Within r2SCAN+rVV10, Sr2Au2Bi3 (C2/m) is found to have a L* of 79, a redness (a*) of 1, a CIE 1976 b* coordinate of 3 and a CIELAB chroma of 3.
Within r2SCAN meta-GGA, ScAu5 (P-62m) is found to have a resistivity–mean free path product along the worst axis of 14.2 ×10⁻¹⁶ Ω m².
Rb2BrCl5 (P21/m) (gap: G0W0) was studied in the Bethe-Salpeter equation (on r2SCAN's bands, from G0W0's gap), where its calculated lowest dipole-allowed excitonic transition energy (using the G_0W_0 gap) equals 4.46 eV.
Within r2SCAN meta-GGA, CuNbO3F (P-1) (at 600 K) is found to have a median MFP of heat-carrying phonons of 11 nm, a median vg of heat-carrying phonons of 3.0 km s⁻¹ and a median relaxation time τ of the heat carriers of 3.4 ps.